Simulation summary

- GeZrO3 [No. 38]: DFT-LDA cell volume 136.3 Å³, number of formula units Z 2, volume per atom 13.63 Å³